Calculated properties

[N12] CoSb2O6 [No. 162]: cell volume (9 atoms) = 101.8 Å³
[DFT-r2SCAN] Ag12AlGa5 [No. 189]: cell volume = 300.9 Å³, number of atoms in the cell = 18, volume per atom = 16.72 Å³